| Crystal | Space group | Method | Result |
|---|---|---|---|
| tetragonal YIn(AsO4)2 | I-4m2, #119 | r2SCAN | V/N 13 Å^3/atom |
| cubic BN(110)/cubic In2O3(110) junction | - | r2SCAN+rVV10 with HSE06 band edges | valence-band offset (BN minus In2O3) 1.41 eV; conduction-band offset (BN minus In2O3) 4.60 eV |